Crystal, Symmetry, Case, Functional, Remark, Surface energy per unit area [J m⁻²]
Hf₂CBi (112̄0) surface, P6₃/mmc, 8.5 Å thick film, SevenNet-0 (machine-learned potential), -, 1.36
Cu₄ZnS₅ (0001) surface, P3m1, -, DFT-r2SCAN, -, 0.19
BePO2N, Cc, (010) surface, DFT-r2SCAN, -, 1.55
HfTaTc₂ (110) surface, Fm3̄m, -, DFT-r2SCAN, -, 2.84
Dy₂(SeO₄)₃ (100) surface, Pbcn, -, DFT-r2SCAN, -, 0.47
CaMgMnN₂ (011̄1) surface, P3m1, -, DFT-r2SCAN, -, 1.01
L12 NbRu₃ (111) surface, -, "NbRu₃-terminated, with NbRu₃ beneath", DFT-r2SCAN, -, 2.41
magnesium perchlorate (011) surface, P2₁/c, "O-terminated, with a half layer of O, Cl and 2 O beneath", DFT-r2SCAN, -, 0.24
Sr₂YSbO₆ (101̄) surface, P2₁/c, "O-terminated, with O and O beneath", DFT-r2SCAN, -, 1.37
La₅NSe₄ (110) surface, P1̄, -, DFT-r2SCAN, -, 0.54
Ti5Nb3, P4/mmm, (103) surface, DFT-r2SCAN, -, 2.02
Ba23Pb(BO3)8P8, P3m1, (11-22) surface, DFT-r2SCAN, -, 0.64
GeMoO₄ (310) surface, I4₁md, -, DFT-r2SCAN, -, 1.05
NbSiSb (101) surface, P4/nmm, 13.3 Å thick film, vdW-DF-C09, doubtful: it includes the strain energy of another functional's geometry, 1.99
iridium monoboride (116) surface, I4₁md, -, DFT-r2SCAN, -, 1.88
HoZn₂ (101) surface, Imma, "terminated by 2 Zn, with Ho beneath", DFT-r2SCAN, -, 1.56